| Compound | Space group | Case | Functional | Remark | Result |
|---|---|---|---|---|---|
| Cs2Ge2O3 | R-3m | - | LDA | - | orientationally averaged effective hole mass (harmonic average) 0.211 mₑ; isotropic shear modulus μ (Hill approximation) 24.22 GPa; Young's modulus E in the Hill approximation 58.86 GPa; c11 116.6 GPa; c12 30.69 GPa |
| LaHI2 | P63/mmc | - | r2SCAN-L | - | orientationally averaged effective hole mass (harmonic average) 2.295 mₑ |
| Ca2ZrTiO6 | C2/m | - | PBEsol | doubtful: two programs disagree under PBEsol | orientationally averaged effective hole mass (harmonic average) 0.830 mₑ |
| Li2GaScO4 | I-4 | - | PBEsol | doubtful | orientationally averaged effective hole mass (harmonic average) 3.811 mₑ |
| Ba2CaTa2O8 | R-3m | - | r²SCAN | doubtful | orientationally averaged effective hole mass (harmonic average) 2.919 mₑ |
| C7H6N4Te | P-1 | - | rVV10 | doubtful: the cell isn't fully relaxed | orientationally averaged effective hole mass (harmonic average) 2.675 mₑ; isotropic shear modulus μ (Hill approximation) 3.81 GPa; Young's modulus E in the Hill approximation 10.40 GPa; polycrystalline Poisson's ratio ν (Hill average) 0.364 |
| Cs6OTe2 | Fm-3m | - | LDA | - | orientationally averaged effective hole mass (harmonic average) 0.464 mₑ |
| tetragonal SrZrO3 | I4/mcm | - | LDA | doubtful | orientationally averaged effective hole mass (harmonic average) 0.796 mₑ |
| C6FI2N3O6 | C2 | at 0.5 GPa | rVV10 | - | orientationally averaged effective hole mass (harmonic average) 3.497 mₑ |
| NaLiSe | R-3m | - | PBEsol | - | orientationally averaged effective hole mass (harmonic average) 0.631 mₑ |
| AuBiO2 | C2/m | - | PBEsol+U | - | orientationally averaged effective hole mass (harmonic average) 1.488 mₑ |
| ScInN2 | P4/nmm | - | LDA | - | orientationally averaged effective hole mass (harmonic average) 0.486 mₑ |